Computed values

Compound & Symmetry & Theory & Result \\
\hline
tetragonal Pt$_5$YSb & P4/mmm, no. 123 & r2SCAN meta-GGA & Fermi-level density of states g(E$_F$) in the presence of SOC 0.14 per eV per atom \\
CoRuZnSn & F-43m & r2SCAN meta-GGA & Fermi-level density of states g(E$_F$) in the presence of SOC 0.27 per eV per atom \\
RhIr2Ga4 & I4/mmm & r2SCAN meta-GGA & Fermi-level density of states g(E$_F$) in the presence of SOC 0.42 per eV per atom \\
Sr3Cu2Zn2Bi4 & P-3m1 & r2SCAN+rVV10 & Fermi-level density of states g(E$_F$) in the presence of SOC 0.01 per eV per atom \\
hexagonal ScPa$_2$B$_6$C$_3$ & P6/mmm, no. 191 & r2SCAN meta-GGA & Fermi-level density of states g(E$_F$) in the presence of SOC 0.50 per eV per atom \\
triclinic Os$_2$AgF$_{12}$ & P$\bar{1}$, no. 2 & r2SCAN+rVV10 & Fermi-level density of states g(E$_F$) in the presence of SOC 0.32 per eV per atom \\
La2NiSnN & P21/m & r2SCAN meta-GGA & Fermi-level density of states g(E$_F$) in the presence of SOC 0.34 per eV per atom \\
monoclinic AuY$_6$Se$_3$S$_2$ & C2/m, no. 12 & r2SCAN meta-GGA & Fermi-level density of states g(E$_F$) in the presence of SOC 0.30 per eV per atom \\
tetragonal Sn$_2$PtRhSr & P4/nmm, no. 129 & r2SCAN meta-GGA & Fermi-level density of states g(E$_F$) in the presence of SOC 0.41 per eV per atom \\
tetragonal CuPt$_5$Mn$_2$ & I4/mmm, no. 139 & r2SCAN meta-GGA & Fermi-level density of states g(E$_F$) in the presence of SOC 0.48 per eV per atom; cohesive energy per atom with spin-orbit coupling (SOC) 4.99 eV per atom \\
tetragonal ordered SrAg$_2$Sn$_{1.5}$Ge$_{0.5}$ & P$\bar{4}$m2, no. 115 & r2SCAN meta-GGA & Fermi-level density of states g(E$_F$) in the presence of SOC 0.40 per eV per atom \\
Y7SbS5 & Cmcm & r2SCAN meta-GGA & Fermi-level density of states g(E$_F$) in the presence of SOC 0.57 per eV per atom \\